DFT results

r2SCAN predicts that Mg2HgZnS4 (space group I-42m) (remark: signs depend on the cell's orientation) has a r<sub>63</sub>^ion of 2.60 pm/V and a r<sub>41</sub>^ion of 1.21 pm/V. PBEsol+SOC gives the (100) UNi<sub>2</sub>P<sub>2</sub> surface (space group I4/mmm) (5.6-Å-thick slab) (remark: doubtful) an electronic DOS in a window of about ±0.2 eV centered on the Fermi energy of 1.464 states/eV per atom, a largest on-site spin moment of 2.003 Bohr magnetons and a largest single-atom μ<sub>orb</sub> (magnitude) of 2.254 Bohr magnetons. r2SCAN+rVV10 predicts that Pt<sub>2</sub>SnS<sub>6</sub> (space group C2/m) has a ΔH<sub>f</sub> of -0.5 eV per atom. r2SCAN+rVV10 predicts that Bi<sub>4</sub>Sb<sub>2</sub>S<sub>9</sub> (space group C2/c) has an E_above_hull of 75 meV/atom, a cohesive energy (E<sub>coh</sub>) of 3.23 eV per atom, a density of 5.46 g/cm³ and a formation energy per atom including spin-orbit coupling of -0.250 eV per atom. r2SCAN+U gives NaCa<sub>2</sub>CeO<sub>4</sub> (space group I4/mmm) an E_above_hull of 24 meV/atom and a density of 4.42 g/cm³. r2SCAN predicts that Ba<sub>2</sub>Au<sub>4</sub>In<sub>3</sub>Ga (space group P-4m2) has a mean Bader effective charge Q<sub>B</sub> of Ba of 1.33 e, a mean Bader effective charge Q<sub>B</sub> of Au of -1.03 e, a mean Bader effective charge Q<sub>B</sub> of In of 0.41 e and a mean Bader effective charge Q<sub>B</sub> of Ga of 0.22 e. r2SCAN+rVV10 gives Tl<sub>3</sub>AcU<sub>2</sub>Te<sub>6</sub> (space group C2/m) a volume per atom of 37 Å^3/atom. HSE06 predicts that BiScO3 (space group R3c) has a calculated bandgap of 4.3 eV.